{"formula": "tetragonal Sn4AuIr3Ba2", "sg": "#115", "xc": "r2SCAN", "volume per atom [Å³ per atom]": 24.1}
{"formula": "monoclinic Au2PdF5", "sg": "#12", "case": "-1% uniaxial strain along [100]", "xc": "rev-vdW-DF2", "volume per atom [Å³ per atom]": 16.0}
{"formula": "orthorhombic Ir3CoTi4", "sg": "#65", "xc": "PET-OMat-S (machine-learned potential)", "volume per atom [Å³ per atom]": 14.7}
{"formula": "orthorhombic GaScMgS4", "sg": "#62", "xc": "r2SCAN", "volume per atom [Å³ per atom]": 20.8}
{"formula": "rhombohedral ScBiTe3", "sg": "#160", "xc": "r2SCAN+D4", "volume per atom [Å³ per atom]": 32.5}
{"formula": "Cs2RbAgF4", "sg": "Immm", "xc": "r2SCAN", "volume per atom [Å³ per atom]": 23.0}
{"formula": "monoclinic InCdIr", "sg": "#15", "xc": "r2SCAN+rVV10", "volume per atom [Å³ per atom]": 17.8}
{"formula": "monoclinic GaFeLa2O6", "sg": "#14", "xc": "r2SCAN+U", "volume per atom [Å³ per atom]": 12.1}
{"formula": "SrFe2F6", "sg": "C2/m", "xc": "r2SCAN+U", "volume per atom [Å³ per atom]": 15.4}
{"formula": "CsInAl2Cl8", "sg": "R-3", "xc": "r2SCAN+rVV10", "volume per atom [Å³ per atom]": 30.0}
{"formula": "orthorhombic SnTiZn2N4", "sg": "#31", "xc": "r2SCAN", "volume per atom [Å³ per atom]": 12.7}
{"formula": "triclinic ordered Hf3.5Ti0.5Ru", "sg": "#1", "xc": "PBEsol", "volume per atom [Å³ per atom]": 18.9}